Simulation summary

Within PBEsol+DMFT, the (100) surface plane of monoclinic Y2Pd2Cu3 in C2/m, no. 12 (d_slab = 13.3 Å) is found to have an electronic heat capacity coefficient γ of 8.057 mJ/(mol K²).
tetragonal SrPd2SnP in I4mm, no. 107 was studied in PBEsol+DMFT, where its electronic heat capacity coefficient γ equals 4.005 mJ/(mol K²).